{"formula": "Bi2 Hf2 Ni4 Sb2 Zr1", "sg": "No. 121", "xc": "r2SCAN meta-GGA", "magnitude of the Zr quadrupole coupling constant [MHz]": 1.60, "highest zero-field quadrupole resonance frequency of the Zr nuclei [MHz]": 0.479, "principal EFG component Vzz at the Ni site [×10²¹ V/m²]": -2.73, "EFG asymmetry parameter η at the Ni site": 0.63, "magnitude of the Ni quadrupole coupling constant [MHz]": 10.7, "highest zero-field quadrupole resonance frequency of the Ni nuclei [MHz]": 5.69}
{"formula": "Al1 La2 Pd3 Si4", "sg": "No. 115", "xc": "r2SCAN meta-GGA", "magnitude of the Al quadrupole coupling constant [MHz]": 5.66, "highest zero-field quadrupole resonance frequency of the Al nuclei [MHz]": 1.70}
{"formula": "Na2PdO2", "sg": "Immm", "xc": "r2SCAN meta-GGA", "magnitude of the O quadrupole coupling constant [MHz]": 5.56, "highest zero-field quadrupole resonance frequency of the O nuclei [MHz]": 1.62}
{"formula": "Ag1 Cd1 Cl6 Mn1", "sg": "No. 163", "xc": "r2SCAN+U", "magnitude of the Mn quadrupole coupling constant [MHz]": 1.13, "highest zero-field quadrupole resonance frequency of the Mn nuclei [MHz]": 0.339, "principal EFG component Vzz at the Cl site [×10²¹ V/m²]": -12.9, "EFG asymmetry parameter η at the Cl site": 0.78, "magnitude of the Cl quadrupole coupling constant [MHz]": 25.5, "highest zero-field quadrupole resonance frequency of the Cl nuclei [MHz]": 14.0}
{"formula": "Be2 F8 Na2 Sr1", "sg": "No. 166", "xc": "r2SCAN meta-GGA", "magnitude of the Sr quadrupole coupling constant [MHz]": 89.1, "highest zero-field quadrupole resonance frequency of the Sr nuclei [MHz]": 14.9, "principal EFG component Vzz at the Be site [×10²¹ V/m²]": 0.029, "EFG asymmetry parameter η at the Be site": 0.00, "magnitude of the Be quadrupole coupling constant [MHz]": 0.037, "highest zero-field quadrupole resonance frequency of the Be nuclei [MHz]": 0.018}
{"formula": "CaCuMg6O8", "sg": "P4/mmm", "xc": "r2SCAN+U", "magnitude of the Cu quadrupole coupling constant [MHz]": 99.7, "highest zero-field quadrupole resonance frequency of the Cu nuclei [MHz]": 49.9}
{"formula": "As2 Cu5 Sr1", "sg": "No. 71", "xc": "r2SCAN meta-GGA", "magnitude of the As quadrupole coupling constant [MHz]": 8.62, "highest zero-field quadrupole resonance frequency of the As nuclei [MHz]": 4.34}
{"formula": "Gd1 Mg1", "sg": "No. 123", "xc": "r2SCAN meta-GGA", "magnitude of the Mg quadrupole coupling constant [MHz]": 0.741, "highest zero-field quadrupole resonance frequency of the Mg nuclei [MHz]": 0.222}
{"formula": "Sc3 Zr1", "sg": "No. 194", "xc": "r2SCAN meta-GGA", "magnitude of the Zr quadrupole coupling constant [MHz]": 8.74, "highest zero-field quadrupole resonance frequency of the Zr nuclei [MHz]": 2.62}
{"formula": "ScCuAl2", "sg": "Cmcm", "xc": "r2SCAN meta-GGA", "magnitude of the Cu quadrupole coupling constant [MHz]": 15.8, "highest zero-field quadrupole resonance frequency of the Cu nuclei [MHz]": 8.08, "principal EFG component Vzz at the Al site [×10²¹ V/m²]": 1.26, "EFG asymmetry parameter η at the Al site": 0.40, "magnitude of the Al quadrupole coupling constant [MHz]": 4.46, "highest zero-field quadrupole resonance frequency of the Al nuclei [MHz]": 1.30}
{"formula": "Al1 Co2 Nd2", "sg": "No. 71", "xc": "r2SCAN meta-GGA", "magnitude of the Al quadrupole coupling constant [MHz]": 7.20, "highest zero-field quadrupole resonance frequency of the Al nuclei [MHz]": 2.03}
{"formula": "MnInCl2F", "sg": "P4/mmm", "xc": "r2SCAN+U", "magnitude of the In quadrupole coupling constant [MHz]": 9.78, "highest zero-field quadrupole resonance frequency of the In nuclei [MHz]": 1.63, "principal EFG component Vzz at the Cl site [×10²¹ V/m²]": 6.20, "EFG asymmetry parameter η at the Cl site": 0.51, "magnitude of the Cl quadrupole coupling constant [MHz]": 12.2, "highest zero-field quadrupole resonance frequency of the Cl nuclei [MHz]": 6.38}
{"formula": "Ge4 In1 La2 Pd3", "sg": "No. 115", "xc": "r2SCAN meta-GGA", "magnitude of the In quadrupole coupling constant [MHz]": 112, "highest zero-field quadrupole resonance frequency of the In nuclei [MHz]": 18.6}
{"formula": "Zr2Ni6Ga", "sg": "P-3m1", "xc": "r2SCAN meta-GGA", "magnitude of the Ni quadrupole coupling constant [MHz]": 10.0, "highest zero-field quadrupole resonance frequency of the Ni nuclei [MHz]": 5.51, "principal EFG component Vzz at the Ga site [×10²¹ V/m²]": -5.18, "EFG asymmetry parameter η at the Ga site": 0.00, "magnitude of the Ga quadrupole coupling constant [MHz]": 21.4, "highest zero-field quadrupole resonance frequency of the Ga nuclei [MHz]": 10.7}
{"formula": "Br3 Cl1 I1 Nb1", "sg": "No. 2", "xc": "r2SCAN+rVV10", "magnitude of the I quadrupole coupling constant [MHz]": 388, "highest zero-field quadrupole resonance frequency of the I nuclei [MHz]": 106, "principal EFG component Vzz at the Cl site [×10²¹ V/m²]": 7.11, "EFG asymmetry parameter η at the Cl site": 0.07, "magnitude of the Cl quadrupole coupling constant [MHz]": 14.1, "highest zero-field quadrupole resonance frequency of the Cl nuclei [MHz]": 7.03}
{"formula": "La3PdPt2In3", "sg": "P-62m", "xc": "r2SCAN meta-GGA", "magnitude of the Pd quadrupole coupling constant [MHz]": 55.8, "highest zero-field quadrupole resonance frequency of the Pd nuclei [MHz]": 16.7, "principal EFG component Vzz at the In site [×10²¹ V/m²]": 2.38, "EFG asymmetry parameter η at the In site": 0.01, "magnitude of the In quadrupole coupling constant [MHz]": 44.4, "highest zero-field quadrupole resonance frequency of the In nuclei [MHz]": 7.39}
{"formula": "C9H7NO4Zn", "sg": "C2/c", "xc": "r2SCAN+rVV10", "magnitude of the Zn quadrupole coupling constant [MHz]": 14.8, "highest zero-field quadrupole resonance frequency of the Zn nuclei [MHz]": 4.17}
{"formula": "Hf3CuO", "sg": "Cmcm", "xc": "r2SCAN meta-GGA", "magnitude of the O quadrupole coupling constant [MHz]": 0.626, "highest zero-field quadrupole resonance frequency of the O nuclei [MHz]": 0.174}
{"formula": "RbMg(CO3)2", "sg": "C2/c", "xc": "r2SCAN meta-GGA", "magnitude of the Mg quadrupole coupling constant [MHz]": 5.37, "highest zero-field quadrupole resonance frequency of the Mg nuclei [MHz]": 1.60, "principal EFG component Vzz at the C site [×10²¹ V/m²]": 2.91, "EFG asymmetry parameter η at the C site": 0.07}
{"formula": "Ga6 In1 Zn1", "sg": "No. 25", "xc": "r2SCAN meta-GGA", "magnitude of the In quadrupole coupling constant [MHz]": 84.3, "highest zero-field quadrupole resonance frequency of the In nuclei [MHz]": 14.0}
{"formula": "Mg1 Sb3 Zr5", "sg": "No. 193", "xc": "r2SCAN meta-GGA", "magnitude of the Sb quadrupole coupling constant [MHz]": 43.4, "highest zero-field quadrupole resonance frequency of the Sb nuclei [MHz]": 12.5}
{"formula": "Al1 Cr1 Se3", "sg": "No. 11", "xc": "r2SCAN+rVV10", "magnitude of the Cr quadrupole coupling constant [MHz]": 9.36, "highest zero-field quadrupole resonance frequency of the Cr nuclei [MHz]": 4.76}
{"formula": "Co2 Sc1 Zr2", "sg": "No. 127", "xc": "r2SCAN meta-GGA", "magnitude of the Zr quadrupole coupling constant [MHz]": 25.2, "highest zero-field quadrupole resonance frequency of the Zr nuclei [MHz]": 7.40, "principal EFG component Vzz at the Co site [×10²¹ V/m²]": 5.12, "EFG asymmetry parameter η at the Co site": 0.06, "magnitude of the Co quadrupole coupling constant [MHz]": 52.0, "highest zero-field quadrupole resonance frequency of the Co nuclei [MHz]": 11.1}
{"formula": "Sr2MgWN4", "sg": "Pmmn", "xc": "r2SCAN meta-GGA", "magnitude of the Mg quadrupole coupling constant [MHz]": 4.78, "highest zero-field quadrupole resonance frequency of the Mg nuclei [MHz]": 1.41, "principal EFG component Vzz at the W site [×10²¹ V/m²]": -22.0, "EFG asymmetry parameter η at the W site": 0.04}